First-principles data

Compound & Symmetry & Functional & Result \\
\hline
Li2InVF6 & P1 & r2SCAN+U & unit cell volume 139.8 Å³; number of formula units Z 1 \\
Ti4O7 & C2/m & r2SCAN+rVV10 & unit cell volume (Z = 2) 238.0 Å³ \\
Ti$_2$Ta$_2$O$_9$ & Cmmm, No. 65 & r2SCAN+U & unit-cell volume (Z = 2) 331.0 Å³ \\
L10 NiPt & P4/mmm, No. 123 & DFT (PBEsol) & unit cell volume 25.69 Å³; number of atoms in the cell 2 \\